Calculated properties

Task: estimate the DFT (PBEsol) result for β-trigermanium tetranitride.
Answer: calculated maximum gap around the Fermi energy 2.134 eV and calculated ε(lowest unoccupied) − ε(highest occupied) 2.134 eV

Task: estimate the r2SCAN meta-GGA result for KInGe [P4/nmm].
Answer: principal EFG component Vzz at the K site 0.17 ×10²¹ V/m², asymmetry parameter η of the K EFG tensor 0.00, K NQCC (absolute value) 0.255 MHz, highest nuclear quadrupole resonance frequency of potassium 0.127 MHz, principal EFG component Vzz at the In site -5.35 ×10²¹ V/m² and asymmetry parameter η of the In EFG tensor 0.00

Task: estimate the r2SCAN meta-GGA result for hexagonal SrMgCu [#189].
Answer: colour parameter L* 86, a* value -2, b* coordinate in CIELAB colour space 11 and C* value in CIELAB color space 12

Q: What does revPBE+D3 give for chalcostibite copper antimony disulphide?
A: The calculated lowest direct bandgap is 1.11 eV.
Experimentally, CuSbS2 (Pnma) has a smallest direct gap of 1.6 eV (300 K, optical absorption).